Task: estimate the r²SCAN with HSE06 band edges result for a lithium interstitial (Li_i) in calcite-type CO3Zn (in the growth regime where the defect forms most readily) (remark: further charges may be stable).
Answer: formation energy with Fermi level in mid gap 1.91 eV

Task: estimate the r2SCAN result for MgGa2Se4 (I-4).
Answer: lowest optical phonon at the zone centre (negative if imaginary) 81.00 cm⁻¹, mean lattice thermal conductivity at 300 K 6.967 W/(m K), lattice thermal conductivity across the c axis at 300 K 5.984 W/(m K), lattice thermal conductivity along the c axis at 300 K 8.932 W/(m K) and mean lattice thermal conductivity at 300 K with a single isotope of each element 7.173 W/(m K)

Task: estimate the r2SCAN result for monoclinic Cu2Na2Se3 (C2/m).
Answer: nearest neighbours (Cu–Se) 2.42 Å and nearest neighbours (Na–Se) 2.88 Å

Q: What does r2SCAN give for rhombohedral GaRu2Sc4Zn (R-3m)?
A: The resistivity times mean free path along worst axis is 13.2 ×10⁻¹⁶ Ω m².

Q: What does HSE06 give for the (010) surface of monoclinic NiO9S3 (Cc) (top layer a half layer of Ni, then O, from the bulk band edges)?
A: The surface ionization energy is 9.52 eV.

Task: estimate the r²SCAN and HSE06 result for ZnRuSbO6 (P42nm).
Answer: largest shear thickness coupling k2 0.0 %, largest clamped film e31f 0.08 C/m² and largest harvesting figure 0.04 GPa

Task: estimate the r2SCAN result for orthorhombic Bi3CoHf3Rh2 (Imm2).
Answer: bulk modulus 137 GPa

Q: What does BLYP give for rock-salt BrLi?
A: The elastic constant C33 is 31.3 GPa, the elastic constant C44 is 18.5 GPa and the elastic constant C66 is 18.5 GPa.
Experimentally, it has a C44 of 19.1 GPa (rock salt, single crystal).

Task: estimate the r2SCAN result for Rh6BeAl5 (P4/mmm).
Answer: volume 12.8 Å³/atom

Q: What does r2SCAN give for NaNbO2 (P63/mmc)?
A: The electron density of states mass is 4.5 m_e, the effective density of conduction states at 300 K is 2.4e+20 per cm³, the distance to the next conduction band is 0.04 eV, the hole mass is 0.73 m_e, the hole density of states mass is 0.76 m_e and the effective density of valence states at 300 K is 1.7e+19 per cm³.

Task: estimate the r2SCAN result for cubic HfIr2Zn (Fm-3m).
Answer: states at the Fermi level 0.075 per eV per atom

Task: estimate the r2SCAN result for orthorhombic Al2Hf3InNiRh2 (Amm2) (remark: metallic, and in good metals electrons carry most of the heat).
Answer: bulk over shear modulus 2.52, longitudinal sound speed 4.78 km/s, transverse sound speed 2.43 km/s, mean sound speed 2.73 km/s, Debye temperature 316 K and minimum lattice thermal conductivity 0.81 W/(m K)

Task: estimate the r2SCAN result for tetragonal Co2GdSi2 (I4/mmm).
Answer: nearest neighbours (Co–Si) 2.26 Å and nearest neighbours (Gd–Si) 3.02 Å

Q: What does r2SCAN give for tetragonal HfRu2Y (P4/mmm)?
A: The mean interband ε2 from 800 to 2500 nm is 15.

Q: What does PBEsol give for orthorhombic CrNbTa (Imma)?
A: The lowest optical phonon at the zone centre (negative if imaginary) is 95.34 cm⁻¹.

Task: estimate the r²SCAN+U result for hexagonal AsMn3O8 (P6_3mc).
Answer: electrons per atom (filled shells, Mn 3d) 4.8, band centre from the Fermi level (filled shells, Mn 3d) -5.20 eV, electrons per atom (filled shells, As 4s) 0.7, band centre from the Fermi level (filled shells, As 4s) -11.19 eV, electrons per atom (filled shells, As 4p) 1.1 and band centre from the Fermi level (filled shells, As 4p) -7.27 eV

Q: What does r²SCAN+U give for rhombohedral CoCr3Li3O8 (R-3m)?
A: The energy of formation is -2.12 eV/atom.

Q: What does r²SCAN+rVV10 give for orthorhombic IIn (Cmcm)?
A: The cohesive energy is 2.57 eV per atom.
When it is measured, the cohesive energy is 2.35 eV per atom.

Task: estimate the r²SCAN+rVV10 with HSE06 band edges result for a fcc Al(111) contact on InSe(0001) [P6_3/mmc], coincidence cell 2 (remark: this method failed a lab check: a barrier's change between two metals on one substrate).
Answer: electron barrier -0.203 eV and hole barrier 1.32 eV

Q: What does r²SCAN+U give for monoclinic BaCo2O11Sn4 (C2/c)?
A: The energy above hull is 0.0 meV/atom, the density is 6.62 g/cm³ and the formation energy with spin-orbit coupling is -1.964 eV/atom.

Q: What does r2SCAN give for tetragonal Ag2CdS4Si (I-42m)?
A: The lattice thermal conductivity in its best direction at 300 K by the Boltzmann equation in r2SCAN is 0.66 W/(m K).

Q: What does PBEsol+DMFT give for tetragonal Sb2V (I4/mcm)?
A: The largest lasting moment of a d shell in the paramagnet is 0.502 μB, the largest instantaneous moment of a d shell is 1.950 μB and the mass enhancement of the quasiparticles is 1.410.

Q: What does HSE06 give for a sulfur dopant on a nitrogen site (S_N) in orthorhombic N5Ta3 (Wyck. 8f, x/a = 0, y/b = 0.05, z/c = 0.12) (remark: further charges may be stable)?
A: The transition level above valence band (+1/0) is 2.24 eV and the transition level below conduction band (+1/0) is 0.00 eV.

Task: estimate the r2SCAN result for the (101) surface of orthorhombic ordered W0.25Mo0.75 (Immm) (top layer Mo, then Mo and Mo).
Answer: work function 3.78 eV

Q: What does r²SCAN+U give for Li4Mn5O10 (P-1)?
A: The volume is 9.6 Å³/atom.

Task: estimate the r2SCAN result for orthorhombic MgMnS4Ti (Imma) (temp. 300 K).
Answer: cubic forces at classical thermal displacements percent of harmonic 21, four phonon percent of heat carrying phonons scattering 9 and tunnelling percent of conductivity 14

Q: What does r²SCAN+rVV10 give for triclinic C8H17NO8 (P-1)?
A: The energy above hull is 160 meV/atom, the cohesive energy is 4.41 eV/atom and the density is 1.56 g/cm³.

Task: estimate the PBEsol result for monoclinic F7NbSr (P2_1/m).
Answer: mean electronic relative permittivity 2.605 and long-wavelength refractive index (mean over directions) 1.614

Task: estimate the HSE06 + spin-orbit coupling result for the Ga0.125Al0.875N–GaN heterointerface, strained to GaN (0001).
Answer: electron barrier from the first layer into the second -1.102 eV, theoretical first layer's gap 4.799 eV and theoretical second layer's gap 3.223 eV

Task: estimate the r2SCAN result for tetragonal ordered Sr0.5Ca0.5IrSi (P4mm).
Answer: colour CIELAB (L*) 71, colour CIELAB (a*) -1, colour CIELAB (b*) 11 and colour CIELAB (C*) 12

Task: estimate the Boltzmann equation in the hybrid HSE06 result for orthorhombic BaO6Rh2Sn (Cmcm) (temperature: 300).
Answer: mean lattice thermal conductivity at 300 K by the Boltzmann equation in HSE06 12.32 W/(m K), lattice thermal conductivity in HSE06 at 300 K in the worst direction 3.33 W/(m K), ratio of the lattice thermal conductivity in HSE06 at 300 K in the best direction to that in the worst 5.3, mean width of the phonons, as a share of their frequency, in HSE06 at 300 K 0.8 % and share of the lattice thermal conductivity that is tunnelling between modes at 300 K by the Boltzmann equation in HSE06 2.12 %

Task: estimate the r2SCAN result for trigonal Ba6InPdPt (P312).
Answer: elastic constant (C11) 30.0 GPa, elastic constant (C12) 14.3 GPa, elastic constant (C13) 12.6 GPa, elastic constant (C33) 23.5 GPa, elastic constant (C44) 8.3 GPa and elastic constant (C15) -2.7 GPa